{"formula": "Mo₂ZnO₄", "sg": "P1", "xc": "HSE06", "computed lowest direct bandgap [eV]": 2.50}
{"formula": "I-42d CuAlTe2(103) on I-42d CuInSe2(103), fit 2", "xc": "r2SCAN+rVV10 with dielectric-dependent hybrid r2SCAN band edges", "remark": "not checked against measurements", "valence band lineup (CuAlTe₂ measured from CuInSe₂) [eV]": 0.31, "conduction band lineup (CuAlTe₂ measured from CuInSe₂) [eV]": 1.77}
{"formula": "Li₃Cl₂At", "sg": "Imm2", "case": "-2.4% biaxial strain parallel to (001)", "xc": "HSE06", "computed smallest direct gap [eV]": 4.065}
{"formula": "calcium ferrite-type Al₂MgO₄", "case": "Cl_O center, Wyckoff position 4c at (0.3, 0.25, 0.83), growth conditions giving the defect its lowest formation energy", "xc": "r2SCAN with HSE06 band edges", "remark": "further charges may be stable", "formation energy (E_F = E_g/2) [eV]": 2.50}
{"formula": "MgNiO₂H₂Cl₂", "sg": "P3m1", "xc": "r2SCAN+U+rVV10", "E_above_hull [meV atom⁻¹]": 40, "density ρ [g cm⁻³]": 3.17}
{"formula": "Zr11Os4", "sg": "Fm-3m", "xc": "r2SCAN", "vibrational free energy at 50 K [meV atom⁻¹]": 25, "vibrational free energy at 100 K [meV atom⁻¹]": 20, "vibrational free energy at 200 K [meV atom⁻¹]": -2, "vibrational free energy at 298 K [meV atom⁻¹]": -36, "vibrational free energy at 600 K [meV atom⁻¹]": -184, "vibrational free energy at 1000 K [meV atom⁻¹]": -439}
{"formula": "AgPF6", "sg": "R-3", "xc": "r2SCAN", "elastic constant C11 [GPa]": 32.3, "elastic constant C12 [GPa]": 11.9, "elastic constant C13 [GPa]": 13.6, "elastic constant C33 [GPa]": 36.0, "elastic constant C44 [GPa]": 11.4, "elastic constant C14 [GPa]": -5.1}
{"formula": "AlRuMnW", "sg": "F4̄3m", "xc": "AM05+SOC", "DOS within ~0.2 eV of E_F [states/eV per atom]": 0.301}